Simulation summary

AgTe₇ (No. 5) / r2SCAN+rVV10 / cell volume (Z = 4): 1041 Å³